Task: estimate the LAK result for MgWCo4Ga2 [P4/mmm].
Answer: near-Fermi-level density of states (DOS, window half-width ≈ 0.2 eV) 0.509 states/eV per atom, DOS spin polarization near EF -8.51 % and largest on-site spin moment 0.969 μB

Task: estimate the r2SCAN-L result for SrCaPt6Al4 [P6/mmm].
Answer: formation energy per atom -1.0 eV per atom